With rVV10, we obtain for AlB2-type ScB2 a lowest zone-centre optic mode frequency (negative when imaginary) of 408.5 cm^-1.

With r²SCAN, we obtain for RhPd2Ga3 (space group P4/mmm) a Drude plasma frequency of 5.82 eV, an RMS Fermi velocity of 7.41 ×10⁵ m/s, a ρ_0λ product of 11.3 ×10⁻¹⁶ Ω m², a minimum plasma frequency of 5.75 eV, a plasma frequency along the direction where it is highest of 5.96 eV and a ρλ product along the best axis of 11.0 ×10⁻¹⁶ Ω m².

Calculations on Sc4Bi3Te (space group Cmmm) with optB86b-vdW yield a cell volume per atom of 26 Å³/atom.

Calculations on CsNaTl2Br8 (space group I-4) with r2SCAN+rVV10 yield a hull distance of 47 meV/atom, an energy of cohesion of 2.55 eV/atom, a ρ_calc of 4.65 g/cm^3 and a spin-orbit-corrected formation energy per atom of -1.002 eV/atom.

With N12, we obtain for the (110) surface of Y5Te (space group P4/mmm) (13.4 Å film) a work function Φ of 2.7 eV.

With r2SCAN+rVV10, we obtain for HgSnI2 (space group R3m) an occupied I 5p band centre relative to the VBM of -2.74 eV.

With r²SCAN, we obtain for PdPt2Te4 (space group C2/m) an energy width ΔE of the hyperbolic window of 0.00 eV and a ⟨ε_2^inter⟩ (800–2500 nm) of 44.

Calculations on Hf3Zr2Ga3 (space group P63/mcm) with r²SCAN yield a calculated electronic band gap E_g with SOC included of 0.00 eV.